Compound  Space group  Method  Formation energy [eV per atom]
YCu2Si2  P4/nmm  r²SCAN  -0.56